formula & symmetry & system & theory & theoretical width of the largest electronic gap close to EF [eV] & theoretical E_LUMO − E_HOMO [eV] & experimental value \\
\hline
orthorhombic LiCN & Pnma & Mg on the Li site (Mg_Li), 1 in every 16 substituted & TASK & 5.820 & 0.883 & - \\
monoclinic B6P5As & Cm & S on the P site (S_P) (site 2 of 5), 1 in every 10 substituted & HSE06 & 1.568 & 0.000 & - \\
trigonal Zr2Sn2PtS10 & P-3m1 & - & HSE06+D3(BJ) & 1.335 & 1.335 & - \\
cubic MgTiF6 & Fm-3m & - & r2SCAN & 5.187 & 5.187 & - \\
Sn4TeS7 & - & neutral vacant Sn site (Va_Sn) (next to 6 S) in a sheet, 36 atoms per supercell & HSE06 & 1.477 & 1.477 & - \\
rhombohedral InGaAl3Sb5 & R3m & Sn on the Sb site (Sn_Sb) (site 3 of 5), 1 in every 20 substituted & HSE06 & 0.772 & 0.000 & - \\
monoclinic In3Al3P5Sb & Pm & - & HSE06 & 0.889 & 0.889 & - \\
monoclinic Bi2AsS2 & C2/m & Sb on the Bi site (Sb_Bi) (3-fold site), x_Sb = 5% & HSE06 & 0.785 & 0.785 & - \\
Chevrel-phase Mo3Se4 & - & C on the Se site (C_Se) (3-fold site), 1 in every 16 substituted & HISS & 1.018 & 0.300 & undoped Mo3Se4 (Chevrel phase, R-3): band gap = 0 eV (a metal, no gap) \\
LiLuNiSn & F-43m & - & DSH+SOC & 0.257 & 0.257 & - \\
trigonal BiSb5Se2Te7 & P3m1 & P on the Se site (P_Se) (3-fold site), 1 in every 6 substituted & HSE06+D3(BJ) & 0.447 & 0.000 & - \\
monoclinic In3AlSb4 & Pm & - & HSE06 & 0.652 & 0.652 & - \\